Calculated properties

compound & symmetry & theory & remark & result \\
\hline
V$_2$NbGa$_2$ & #127 & GGA-PBEsol & - & unit cell volume 146.2 Å³; number of formula units Z 2 \\
Ca$_3$SnF$_2$ & #63 & HSE & - & conventional cell volume (24 atoms) 556.3 Å³ \\
Pb$_4$Ge$_3$Sn & #25 & LAK & - & unit cell volume 289.9 Å³; number of formula units Z 1 \\
Co$_3$Pt$_3$Cu$_6$B$_5$ & #189 & GGA-PBE & - & cell volume V 182.1 Å³; number of formula units Z 1 \\
Ga$_3$B$_2$As$_4$Sb & #8 & HSE & - & volume of the unit cell 396.0 Å³; number of atoms in the cell 20 \\
Hf$_2$AlSi$_2$ & #12 & SOGGA & - & unit cell volume 163.1 Å³; number of formula units Z 2 \\
Nb$_2$MoRu & #123 & GGA-PBEsol & - & conventional cell volume 63.41 Å³; number of formula units Z 1; volume per atom 15.85 Å³ \\
NaBaTeCl & #129 & vdW-DF-cx & - & unit-cell volume (Z = 2) 253.6 Å³ \\
TaPt$_2$Cu & #123 & GGA-PBEsol & - & cell volume V (Z = 1) 58.40 Å³ \\
InB3N4 & P-43m & LDA & - & cell volume V (8 atoms) 62.67 Å³; volume per atom 7.834 Å³ \\
ThRu$_2$Pb$_2$ & #139 & MS2 & - & volume of the unit cell (10 atoms) 221.6 Å³ \\
CuCd2 & Fm-3m & LDA & - & unit cell volume 225.4 Å³; number of formula units Z 4; volume per atom 18.78 Å³ \\
Li$_8$PtO$_6$ & #148 & r²SCAN+rVV10 & - & volume of the conventional unit cell (hexagonal axes) 373.0 Å³; number of atoms in the cell 45 \\
YRh$_2$Al$_2$ & #129 & r²SCAN & - & unit cell volume 176.9 Å³; number of formula units Z 2; volume per atom 17.69 Å³ \\
BaSrNiSbO$_6$ & #216 & mBEEF & - & unit cell volume (40 atoms) 504.8 Å³ \\
Ca$_3$PdSi$_3$ & #63 & r²SCAN & - & unit cell volume 599.8 Å³; number of atoms in the cell 28 \\
K2PdBr4 & P4/mmm & r²SCAN+rVV10 & - & conventional cell volume 227.9 Å³; number of formula units Z 1 \\
Pb$_4$V$_3$O$_{10}$ & #139 & SevenNet-0 (machine-learned potential) & - & unit cell volume (Z = 2) 450.9 Å³ \\
FeCo$_2$Ni$_2$ & #139 & GGA-PBE & - & unit cell volume (Z = 2) 110.8 Å³ \\
WSeTe & #164 & PBE+D3(BJ) & - & unit cell volume (Z = 2) 131.3 Å³; volume per atom 21.88 Å³ \\
Ho$_2$(BF$_4$)$_3$F$_3$ & #7 & HSE & - & volume of the conventional unit cell 1065 Å³; number of formula units Z 4 \\
MgGa$_2$Te$_4$ & #111 & PET-OMat-S (machine-learned potential) & - & volume of the conventional unit cell (Z = 1) 233.1 Å³ \\
AuAgHg6 & R-3m & PET-OMat-S (machine-learned potential) & doubtful: it relaxed to a cell whose proportions differ from the given one's by over 8% & cell volume V (hexagonal axes, 24 atoms) 610.2 Å³; volume per atom 25.43 Å³ \\
CoPt$_7$ & #139 & GGA-PBEsol & - & cell volume 232.7 Å³; number of atoms in the cell 16; volume per atom 14.54 Å³ \\